Computed values

PET-OMat-S (machine-learned potential) predicts that Co3Ni3Cd2N2 in Pmmm has a conventional cell volume of 114.6 Å³ and a number of formula units Z of 1.
PET-OMat-S (machine-learned potential) gives In2AlGaS4 in P1 a unit cell volume of 214.5 Å³ and a number of formula units Z of 1.